Simulation summary

Q: What does r2SCAN give for Hf4GeC2Bi (P-6m2)?
A: The interband contribution to ε<sub>2</sub> at 3 eV is 11 and the interband contribution to ε<sub>2</sub> at 5 eV is 11.

Task: estimate the r2SCAN+rVV10 result for La3SiN (P4/mbm).
Answer: interband contribution to ε<sub>2</sub> at 0.5 eV 23, interband contribution to ε<sub>2</sub> at 0.75 eV 22, interband contribution to ε<sub>2</sub> at 1 eV 17, interband contribution to ε<sub>2</sub> at 1.25 eV 17, interband contribution to ε<sub>2</sub> at 1.5 eV 17 and interband contribution to ε<sub>2</sub> at 2 eV 13

Q: What does r2SCAN give for Sc3TiC2S2 (P3m1)?
A: The interband contribution to ε<sub>2</sub> at 3 eV is 9.7 and the interband contribution to ε<sub>2</sub> at 5 eV is 8.1.

Q: What does r2SCAN give for MgTa2Pt9 (P4/mmm)?
A: The interband contribution to ε<sub>2</sub> at 3 eV is 28 and the interband contribution to ε<sub>2</sub> at 5 eV is 7.9.

Q: What does r2SCAN give for ZrPd<sub>8</sub>Al<sub>2</sub> (Immm)?
A: The interband contribution to ε<sub>2</sub> at 0.5 eV is 57, the interband contribution to ε<sub>2</sub> at 0.75 eV is 40, the interband contribution to ε<sub>2</sub> at 1 eV is 28, the interband contribution to ε<sub>2</sub> at 1.25 eV is 24, the interband contribution to ε<sub>2</sub> at 1.5 eV is 25 and the interband contribution to ε<sub>2</sub> at 2 eV is 23.

Task: estimate the r2SCAN result for Hf<sub>3</sub>RhCu<sub>2</sub>Al<sub>3</sub> (P-62m).
Answer: interband contribution to ε<sub>2</sub> at 3 eV 15 and interband contribution to ε<sub>2</sub> at 5 eV 9.1

Q: What does r2SCAN give for Ba<sub>2</sub>Pt<sub>4</sub>InAs<sub>3</sub> (P-4m2)?
A: The interband contribution to ε<sub>2</sub> at 0.5 eV is 60, the interband contribution to ε<sub>2</sub> at 0.75 eV is 46, the interband contribution to ε<sub>2</sub> at 1 eV is 25, the interband contribution to ε<sub>2</sub> at 1.25 eV is 19, the interband contribution to ε<sub>2</sub> at 1.5 eV is 16 and the interband contribution to ε<sub>2</sub> at 2 eV is 13.

Task: estimate the r2SCAN result for Mg<sub>3</sub>Ag<sub>2</sub>Zn (P4/mmm).
Answer: interband contribution to ε<sub>2</sub> at 0.5 eV 49, interband contribution to ε<sub>2</sub> at 0.75 eV 26, interband contribution to ε<sub>2</sub> at 1 eV 33, interband contribution to ε<sub>2</sub> at 1.25 eV 31, interband contribution to ε<sub>2</sub> at 1.5 eV 30 and interband contribution to ε<sub>2</sub> at 2 eV 17

Task: estimate the r2SCAN result for Pt<sub>2</sub>AgIn (Cmmm).
Answer: interband contribution to ε<sub>2</sub> at 3 eV 12 and interband contribution to ε<sub>2</sub> at 5 eV 6.5

Q: What does r2SCAN give for Zr<sub>3</sub>OsCu (Cmcm)?
A: The interband contribution to ε<sub>2</sub> at 3 eV is 15 and the interband contribution to ε<sub>2</sub> at 5 eV is 13.

Q: What does r2SCAN give for YCoCuSi<sub>2</sub> (I-4m2)?
A: The interband contribution to ε<sub>2</sub> at 0.5 eV is 31, the interband contribution to ε<sub>2</sub> at 0.75 eV is 31, the interband contribution to ε<sub>2</sub> at 1 eV is 25, the interband contribution to ε<sub>2</sub> at 1.25 eV is 20, the interband contribution to ε<sub>2</sub> at 1.5 eV is 18 and the interband contribution to ε<sub>2</sub> at 2 eV is 16.

Q: What does r2SCAN give for W8Mn (I4/mmm)?
A: The interband contribution to ε<sub>2</sub> at 3 eV is 19 and the interband contribution to ε<sub>2</sub> at 5 eV is 19.

Task: estimate the r2SCAN result for Ca<sub>3</sub>Pt<sub>9</sub>GeB<sub>2</sub> (P-3m1).
Answer: interband contribution to ε<sub>2</sub> at 0.5 eV 39, interband contribution to ε<sub>2</sub> at 0.75 eV 27, interband contribution to ε<sub>2</sub> at 1 eV 29, interband contribution to ε<sub>2</sub> at 1.25 eV 23, interband contribution to ε<sub>2</sub> at 1.5 eV 25 and interband contribution to ε<sub>2</sub> at 2 eV 27

Task: estimate the r2SCAN result for Mg<sub>7</sub>Zn<sub>2</sub>In<sub>2</sub> (C2/m).
Answer: interband contribution to ε<sub>2</sub> at 0.5 eV 188, interband contribution to ε<sub>2</sub> at 0.75 eV 112, interband contribution to ε<sub>2</sub> at 1 eV 82, interband contribution to ε<sub>2</sub> at 1.25 eV 52, interband contribution to ε<sub>2</sub> at 1.5 eV 37 and interband contribution to ε<sub>2</sub> at 2 eV 18

Task: estimate the r2SCAN result for MoZn<sub>5</sub> (Cmmm).
Answer: interband contribution to ε<sub>2</sub> at 3 eV 19 and interband contribution to ε<sub>2</sub> at 5 eV 15

Q: What does r2SCAN give for V<sub>5</sub>GaSi<sub>2</sub> (I4/mcm)?
A: The interband contribution to ε<sub>2</sub> at 0.5 eV is 83, the interband contribution to ε<sub>2</sub> at 0.75 eV is 60, the interband contribution to ε<sub>2</sub> at 1 eV is 43, the interband contribution to ε<sub>2</sub> at 1.25 eV is 32, the interband contribution to ε<sub>2</sub> at 1.5 eV is 27 and the interband contribution to ε<sub>2</sub> at 2 eV is 21.